Task: estimate the r2SCAN result for intermetallic Ba3Pt2Ag4 (space group C2/m, #12).
Answer: plasma frequency 3.27 eV, rms Fermi velocity 6.06 ×10⁵ m/s, resistivity times mean free path 29.4 ×10⁻¹⁶ Ω m², lowest plasma frequency 2.33 eV, highest plasma frequency 3.97 eV and resistivity times mean free path along best axis 20.5 ×10⁻¹⁶ Ω m²

Task: estimate the r2SCAN result for the thorium titanium silicide ThTiSi3 (space group P63/mmc, #194).
Answer: nearest neighbours (Si–Si) 2.40 Å, nearest neighbours (Ti–Si) 2.58 Å and nearest neighbours (Th–Si) 3.08 Å

Task: estimate the r2SCAN result for intermetallic Mg12RhIn3 (space group P4/mmm, #123).
Answer: states at the Fermi level 0.41 per eV per atom

Q: What does r2SCAN give for the chromium cobalt phosphide CrCoP2 (space group P21/m, #11)?
A: The mean Bader basin volume (Cr) is 9.8 Å³, the mean Bader basin volume (Co) is 9.8 Å³ and the mean Bader basin volume (P) is 16.1 Å³.

Task: estimate the r2SCAN result for intermetallic Ca8Ni (space group Fm-3m, #225).
Answer: theoretical band gap 0.00 eV

Q: What does OFR2 give for intermetallic ScTiAuGa (space group P4mm, #99) (on the lattice of ScTiIrGa)?
A: The density of states within about 0.2 eV of the Fermi level is 0.864 states/eV per atom and the mean Fermi velocity is 2.971 10⁵ m/s.

Task: estimate the r2SCAN result for a (11-20)-oriented surface of vanadium ruthenium germanide V2Ru3Ge2 (space group R3m, #160) (4.1 Å film).
Answer: mean distance to the nearest neighbour 2.367 Å, distance between the film's outermost nuclei 2.411 Å and shortest distance between two atoms 2.284 Å

Task: estimate the r2SCAN result for Sr2Zn2Ga3 (space group C2/m).
Answer: mean Bader charge (Sr) 1.35 e, mean Bader charge (Zn) -0.49 e and mean Bader charge (Ga) -0.58 e

Task: estimate the r2SCAN result for a random alloy of Ti2AlC0.75N0.25 (space group P63/mmc).
Answer: mean nearest neighbour distances (Ti–C) 2.10 Å and mean nearest neighbour distances (Ti–N) 2.08 Å

Task: estimate the r2SCAN result for TmRu2Si2 (space group I4/mmm).
Answer: mean Bader basin volume (Tm) 14.9 Å³, mean Bader basin volume (Ru) 19.4 Å³ and mean Bader basin volume (Si) 13.7 Å³

Task: estimate the r²SCAN+rVV10 result for a (100)-oriented surface of platinum rhodium telluride PtRhTe4 (space group P2/m, #10) (terminated by 2 Te over PtRh).
Answer: cleavage energy 45.4 meV/Å² and tensile surface stress averaged over directions 0.9 N/m

Q: What does r²SCAN+rVV10 give for anti-Th3P4-type Pr4Bi3?
A: The mean Bader basin volume (Pr) is 25.1 Å³ and the mean Bader basin volume (Bi) is 43.0 Å³.

Q: What does r2SCAN give for Y4CuPSe2 (space group P2/m)?
A: The plasma frequency is 2.61 eV, the rms Fermi velocity is 3.39 ×10⁵ m/s, the resistivity times mean free path is 26.1 ×10⁻¹⁶ Ω m², the lowest plasma frequency is 2.17 eV, the highest plasma frequency is 2.85 eV and the resistivity times mean free path along best axis is 22.3 ×10⁻¹⁶ Ω m².

Q: What does r2SCAN give for intermetallic Y6Rh5Cu (space group Cmmm, #65)?
A: The elastic constant (C11) is 153 GPa, the elastic constant (C12) is 81.8 GPa, the elastic constant (C13) is 87.8 GPa, the elastic constant (C22) is 155 GPa, the elastic constant (C23) is 86.4 GPa and the elastic constant (C33) is 153 GPa.

Task: estimate the r²SCAN+rVV10 result for ThNBr (space group P4/nmm, #129) (at 300 K).
Answer: frequency below which heat is carried (50%) 72 cm-1 and frequency below which heat is carried (90%) 425 cm-1

Q: What does revTPSS give for the chromium boride CrB4 (space group Immm, #71) (-1.6% uniaxial strain along [100])?
A: The density of states within about 0.2 eV of the Fermi level is 0.089 states/eV per atom.

Q: What does r²SCAN + spin-orbit coupling give for intermetallic Ti4FeRu (space group Amm2, #38)?
A: The orbital moments (spins along b, Ru) is 0.003 μB and the orbital moments (spins along c, Ru) is 0.003 μB.

Q: What does r²SCAN + spin-orbit coupling give for holes in the valence band of orthorhombic KCaF3 (space group Pnma, #62) (remark: The holes are so heavy that they may hop rather than move in bands, which the calculation assumes)?
A: The Seebeck coefficient at 600 K (doping 1e+18 per cm³) is 942 μV/K, the Seebeck coefficient at 600 K (doping 1e+19 per cm³) is 744 μV/K, the Seebeck coefficient at 600 K (doping 1e+20 per cm³) is 546 μV/K and the Seebeck coefficient at 600 K (doping 1e+21 per cm³) is 348 μV/K.

Task: estimate the HSE06 result for Dy2(SO3)2(SO4)·2H2O (space group C2/c, #15).
Answer: electronic permittivity 2.71, refractive index 1.65, birefringence 0.082, reflectance below the gap 0.060 and electronic polarisability 21.2 Å³ per formula unit

Task: estimate the r²SCAN with HSE06 band edges result for a vacancy on the oxygen sublattice in rhombohedral SmOF (remark: further charges may be stable).
Answer: zero phonon line (hole capture at charge +1) 3.77 eV and mean phonon energy (hole capture at charge +1) 38 meV

Q: What does PET-OMat-S (machine-learned potential) give for Ag3TaS2Te2 (space group C2)?
A: The bulk modulus is 42 GPa.

Q: What does r2SCAN give for a (11-20)-oriented intermetallic NiAgCu2Al6 surface (space group P3m1, #156) (6.2 Å film) (remark: doubtful)?
A: The density of states within about 0.2 eV of the Fermi level is 0.352 states/eV per atom.

Task: estimate the r²SCAN+rVV10 result for SiBN:H glass (60 at.% Si, 11 at.% B, 21 at.% N and 8 at.% H, density 2.279 g/cm³) (remark: a learned potential made the glass).
Answer: Young's modulus 118.871 GPa, mean bond length 2.073 Å, formation energy -0.193 eV/atom and pressure -1.365 GPa

Q: What does MACE-MPA-0 (machine-learned potential) give for Ti4Nb4W4CoCu3 (space group P-43m, #215)?
A: The formation energy is 0.02 eV per atom.

Task: estimate the SevenNet-l3i5 (machine-learned potential) result for tetragonal perovskite KNbO3.
Answer: lowest optical phonon at the zone centre (negative if imaginary) -122.0 cm⁻¹

Q: What does r²SCAN+rVV10 give for C6H8O6 (space group P21, #4)?
A: The mean Bader charge (C) is 0.78 e, the mean Bader charge (H) is 0.29 e and the mean Bader charge (O) is -1.17 e.

Q: What does r2SCAN give for the lutetium niobium oxide LuNbO4 (space group C2/m, #12)?
A: The static dielectric constant is 45.0.
In experiments on LuNbO4 (C2/c), the static permittivity is 17.4 (ceramic, microwave frequency (GHz)).

Q: What does r2SCAN give for a (100)-oriented intermetallic TaNi4Pd surface (space group F-43m, #216) (terminated by half a layer of Pd over 2 Ni)?
A: The work function is 4.85 eV.

Q: What does r2SCAN give for YZn12 in contact with Si(110)?
A: The interface energy is 0.87 J/m².

Task: estimate the HSE06 result for chlorine at the fluorine position in hafnium vanadium fluoride HfVF6 (space group Fm-3m, #225) (4.17% Cl).
Answer: theoretical widest gap near the Fermi level 3.629 eV, theoretical gap between filled and empty levels 3.629 eV, net spin moment of the cell 12 μB and largest spin moment on one atom 2.441 μB

Q: What does HSE06 give for the rubidium iron bromide RbFeBr4 (space group P21/m, #11)?
A: The sizes of the largest moments within atomic spheres (Fe) is 3.93 μB and the sizes of the largest moments within atomic spheres (Br) is 0.14 μB.

Task: estimate the HSE06 result for nitrogen at the sulfur position in thallium copper tantalum sulfide Tl3Cu3Ta2S8 (space group C2, #5) (site 4c at 0.17 1.0 0.93) (remark: further charges may be stable).
Answer: transition level above valence band (0/-1) 0.39 eV and transition level below conduction band (0/-1) 2.23 eV